Computed values

Calculations on C5H14AsNO4 (P21) with r2SCAN+rVV10 yield a ⟨q_Bader⟩(C) of 0.12 e, a ⟨q_Bader⟩(H) of 0.19 e, a ⟨q_Bader⟩(As) of 2.81 e, a ⟨q_Bader⟩(O) of -1.24 e and a ⟨q_Bader⟩(N) of -1.15 e. With DFT-r2SCAN, we obtain for SrPdGeN (P4/nmm) (remark: metallic, and in good metals electrons carry most of the heat) an electronic thermal conductivity κ_e at 300 K estimated using the Wiedemann-Franz law of 21 W/m·K, a B/G ratio of 2.20, a speed of sound (longitudinal) of 4.99 km s⁻¹, a shear sound velocity of 2.65 km s⁻¹, an average elastic wave velocity v_m of 2.96 km s⁻¹, a T_D of 337 K and a minimum lattice thermal conductivity κ_min of 0.84 W/m·K. With DFT-r2SCAN, we obtain for HfTe (I41md) a ρ of 10.81 g cm⁻³, an average nearest-neighbor distance of 2.890 Å, a lattice parameter a of 3.789 Å, a unit-cell edge length c of 13.09 Å and a d_min(Hf–any atom) of 2.890 Å. With DFT-r2SCAN, we obtain for Sc4Ru3Cu (P4/mmm) an intensity reflection coefficient at 450 nm of 41 %, an intensity reflection coefficient at 550 nm of 46 %, an intensity reflection coefficient at 633 nm of 52 % and an intensity reflection coefficient at 650 nm of 52 %. Calculations on GeSH2 (Cm) with DFT (LDA) yield a cell volume per atom of 16.7 Å³/atom. Calculations on KSr2Ta3O10 (P4/mmm) with DFT-HSE06 yield a computed smallest direct band-gap energy E_g,dir of 3.91 eV, a computed E_g (with SOC) of 3.55 eV and a computed smallest direct gap including spin–orbit coupling (SOC) of 3.84 eV. Calculations on HfNbAg (P4/nmm) with DFT-r2SCAN yield a compression modulus of 138 GPa. With DFT-r2SCAN, we obtain for the 193Ir Mössbauer spectrum of MgIrPd2B (P4/mmm) an iridium isomer shift referenced to metallic iridium of -0.77 mm/s. Calculations on YAsS (I4/mmm) with DFT-r2SCAN yield an unscreened Drude plasma energy of 5.69 eV, a lowest principal unscreened plasma frequency of 0.29 eV, a first (lowest) plasmon energy of 18.01 eV, a localised surface plasmon Q factor (−ε_1/ε_2) for 633 nm light of 0.46 and a solar energy absorption of an opaque layer of 45 %. With DFT-PBEsol, we obtain for AlIn2Sb3 (Imm2) a cell volume per atom of 25.7 Å³/atom. Calculations on TlPO3 (P-421c) with DFT-r2SCAN yield a Tl 6s PDOS per atom integrated over occupied states of 1.9, an occupied Tl 6s band center relative to the valence band maximum of -2.49 eV, a Tl 6p PDOS per atom integrated over occupied states of 0.5, an occupied Tl 6p band center relative to the valence band maximum of -3.54 eV, a P 3p PDOS per atom integrated over occupied states of 1.2 and an occupied P 3p band center relative to the valence band maximum of -6.28 eV. With DFT-r2SCAN, we obtain for SrMgAu2Si2 (P-3m1) a volume-normalized absorption cross section of a small nanosphere in water (400–700 nm) of 18 μm²/μm³ and a volume-normalized absorption cross section of a small nanosphere in water (700–1350 nm) of 8.3 μm²/μm³. Calculations on Sr4TaO6 (I4/mcm) with DFT-r2SCAN yield a difference in reflectivity between polarization directions at a wavelength of 633 nm of 2 points, a mean imaginary relative permittivity ε″ due to interband transitions in the 800–2500 nm range of 4.2, an average 700–1350 nm optical absorption per particle volume for a small spherical nanoparticle in water of 28.8 μm² per μm³ and an average 400–700 nm optical absorption per particle volume for a small spherical nanoparticle in water of 2.0 μm² per μm³. With r2SCAN with spin–orbit coupling, we obtain for n-type carriers in GeB3 (Imma) a Seebeck coefficient at 300 K and a carrier concentration of 1e+18 cm⁻³ of -543 μV/K, a Seebeck coefficient at 300 K and a carrier concentration of 1e+19 cm⁻³ of -346 μV/K, a Seebeck coefficient at 300 K and a carrier concentration of 1e+20 cm⁻³ of -160 μV/K and a Seebeck coefficient at 300 K and a carrier concentration of 1e+21 cm⁻³ of -31 μV/K. With HSE06 with spin–orbit coupling, we obtain for n-type carriers in BiAuOS (C2/m) a Seebeck coefficient at 600 K and a carrier concentration of 1e+18 cm⁻³ of 48 μV/K, a Seebeck coefficient at 600 K and a carrier concentration of 1e+19 cm⁻³ of -30 μV/K and a Seebeck coefficient at 600 K and a carrier concentration of 1e+20 cm⁻³ of -65 μV/K. Calculations on Hf3Au4Al2 (C2/m) with DFT-r2SCAN yield a ħω_p of 4.85 eV, an rms band velocity at the Fermi level of 5.66 ×10⁵ m/s, a bulk resistivity × electron mean free path of 12.4 ×10⁻¹⁶ Ω m², a min. plasma freq. of 3.22 eV, a Drude plasma energy (maximum over directions) of 7.01 eV and an electrical resistivity times electron mean free path (ρ·λ) for transport along the best axis of 6.21 ×10⁻¹⁶ Ω m².